Computed values

- YScIn2O6 (R3): r2SCAN meta-GGA (remark: signs depend on the cell's orientation) piezoelectric stress coefficient e11 -0.25 C m⁻², piezoelectric stress coefficient e14 0.04 C m⁻², piezoelectric stress coefficient e15 0.04 C m⁻², piezoelectric stress coefficient e22 0.03 C m⁻², piezoelectric stress coefficient e31 -0.33 C m⁻², piezoelectric stress coefficient e33 -0.29 C m⁻²
- PtSi3P2 (P1): r2SCAN meta-GGA (remark: signs depend on the cell's orientation) piezoelectric stress coefficient e21 0.08 C m⁻², piezoelectric stress coefficient e22 -0.30 C m⁻², piezoelectric stress coefficient e23 0.10 C m⁻², piezoelectric stress coefficient e24 0.07 C m⁻², piezoelectric stress coefficient e25 0.01 C m⁻², piezoelectric stress coefficient e26 0.05 C m⁻²
- ScAs3O9 (Cc): r2SCAN meta-GGA (remark: signs depend on the cell's orientation) piezoelectric stress coefficient e31 0.03 C m⁻², piezoelectric stress coefficient e32 -0.12 C m⁻², piezoelectric stress coefficient e33 0.06 C m⁻², piezoelectric stress coefficient e35 0.08 C m⁻²
- CuAuGa2O4 (P-6m2): r2SCAN meta-GGA (remark: signs depend on the cell's orientation) piezoelectric stress coefficient e22 -0.05 C m⁻²
- Al5As3S3 (Pmm2): r2SCAN meta-GGA (remark: signs depend on the cell's orientation) piezoelectric stress coefficient e15 -0.13 C m⁻², piezoelectric stress coefficient e24 -0.21 C m⁻², piezoelectric stress coefficient e31 -0.02 C m⁻², piezoelectric stress coefficient e32 -0.03 C m⁻², piezoelectric stress coefficient e33 0.02 C m⁻²
- MgAu2(SO4)4 (Fdd2): r2SCAN meta-GGA (remark: signs depend on the cell's orientation) piezoelectric stress coefficient e15 0.06 C m⁻², piezoelectric stress coefficient e24 -0.04 C m⁻², piezoelectric stress coefficient e31 -0.07 C m⁻², piezoelectric stress coefficient e32 -0.04 C m⁻², piezoelectric stress coefficient e33 0.13 C m⁻²
- ZnIn2Te2Se2 (P1): r2SCAN+rVV10 and r2SCAN (remark: signs depend on the cell's orientation) piezoelectric stress coefficient e31 -0.03 C m⁻², piezoelectric stress coefficient e32 0.03 C m⁻², piezoelectric stress coefficient e33 0.00 C m⁻², piezoelectric stress coefficient e34 0.00 C m⁻², piezoelectric stress coefficient e35 -0.04 C m⁻², piezoelectric stress coefficient e36 0.19 C m⁻²
- AgCu2TaS4 (P-42m): r2SCAN meta-GGA (remark: signs depend on the cell's orientation) piezoelectric stress coefficient e14 -0.04 C m⁻², piezoelectric stress coefficient e36 -0.09 C m⁻²
- irarsite (IrAsS) (P213): r2SCAN meta-GGA (remark: signs depend on the cell's orientation) piezoelectric stress coefficient e14 -0.08 C m⁻²
- KZnSb (P-6m2): r2SCAN+rVV10 and r2SCAN (remark: signs depend on the cell's orientation) piezoelectric stress coefficient e22 -0.17 C m⁻²
- CdAsP (I212121): r2SCAN meta-GGA (remark: signs depend on the cell's orientation) piezoelectric stress coefficient e14 0.09 C m⁻², piezoelectric stress coefficient e25 -0.13 C m⁻², piezoelectric stress coefficient e36 0.45 C m⁻²
- Pb2Se5 (P1): r2SCAN+rVV10 and r2SCAN (remark: signs depend on the cell's orientation) piezoelectric stress coefficient e21 -0.43 C m⁻², piezoelectric stress coefficient e22 -1.45 C m⁻², piezoelectric stress coefficient e23 -1.30 C m⁻², piezoelectric stress coefficient e24 0.23 C m⁻², piezoelectric stress coefficient e25 -0.14 C m⁻², piezoelectric stress coefficient e26 0.34 C m⁻²
- ordered MgTe0.75Se0.25 (P-4m2): r2SCAN+rVV10 and r2SCAN (remark: signs depend on the cell's orientation) piezoelectric stress coefficient e15 0.17 C m⁻², piezoelectric stress coefficient e31 0.18 C m⁻²
- CaTi2O2(PO4)2 (Fdd2): r2SCAN meta-GGA (remark: signs depend on the cell's orientation) piezoelectric stress coefficient e15 -0.82 C m⁻², piezoelectric stress coefficient e24 -0.01 C m⁻², piezoelectric stress coefficient e31 -0.89 C m⁻², piezoelectric stress coefficient e32 0.02 C m⁻², piezoelectric stress coefficient e33 -0.72 C m⁻²
- C40 chromium disilicide (P6222): r2SCAN meta-GGA (remark: signs depend on the cell's orientation) piezoelectric stress coefficient e14 -0.26 C m⁻²
- Mg2InSbO6 (R3): r2SCAN meta-GGA (remark: signs depend on the cell's orientation) piezoelectric stress coefficient e11 -0.24 C m⁻², piezoelectric stress coefficient e14 0.04 C m⁻², piezoelectric stress coefficient e15 0.14 C m⁻², piezoelectric stress coefficient e22 0.13 C m⁻², piezoelectric stress coefficient e31 -0.30 C m⁻², piezoelectric stress coefficient e33 -0.41 C m⁻²
- lithium niobite (R3m): r2SCAN meta-GGA (remark: signs depend on the cell's orientation) piezoelectric stress coefficient e15 -0.87 C m⁻², piezoelectric stress coefficient e22 -0.35 C m⁻², piezoelectric stress coefficient e31 -0.26 C m⁻², piezoelectric stress coefficient e33 0.03 C m⁻²
- BaGa2SiS6 (P1): r2SCAN meta-GGA (remark: signs depend on the cell's orientation) piezoelectric stress coefficient e21 0.07 C m⁻², piezoelectric stress coefficient e22 -0.24 C m⁻², piezoelectric stress coefficient e23 -0.15 C m⁻², piezoelectric stress coefficient e24 -0.11 C m⁻², piezoelectric stress coefficient e25 -0.12 C m⁻², piezoelectric stress coefficient e26 -0.03 C m⁻²
- BeCdSn2As4 (I-42m): r2SCAN+rVV10 and r2SCAN (remark: signs depend on the cell's orientation) piezoelectric stress coefficient e14 -0.01 C m⁻², piezoelectric stress coefficient e36 0.09 C m⁻²
- AlCrS3 (Cmc21): r2SCAN+rVV10 and PBEsol+U (remark: signs depend on the cell's orientation) piezoelectric stress coefficient e15 -0.16 C m⁻², piezoelectric stress coefficient e24 -0.10 C m⁻², piezoelectric stress coefficient e31 0.00 C m⁻², piezoelectric stress coefficient e32 -0.05 C m⁻², piezoelectric stress coefficient e33 0.11 C m⁻²
- zinc-blende magnesium telluride: r2SCAN+rVV10 and r2SCAN (remark: signs depend on the cell's orientation) piezoelectric stress coefficient e14 0.15 C m⁻²